Simulation summary

Within DFT-r2SCAN, Hf2Zn3Ga (Pmm2) is found to have an electron occupation of the 5d subshell per hafnium atom of 3.6, a barycentre of the filled part of the Hf 5d band referenced to the Fermi energy of -2.15 eV, an electron occupation of the 3d subshell per zinc atom of 9.9, a barycentre of the filled part of the Zn 3d band referenced to the Fermi energy of -7.48 eV, an electron occupation of the 4s subshell per gallium atom of 1.2 and a barycentre of the filled part of the Ga 4s band referenced to the Fermi energy of -7.28 eV.

Within r²SCAN+rVV10, trigonal AlPO4(10-10) grown on monoclinic YTaO4(001) is found to have a closest atomic contact across the interface of 1.86 angstrom.

CuC32N8Cl16 (No. 12) was studied in DFT-HSE06, where its computed bandgap energy equals 1.18 eV.

Within DFT-r2SCAN, Mn2FeSn3 (Cmmm) is found to have a total magnetic moment per atom of 0.00 Bohr magnetons per atom.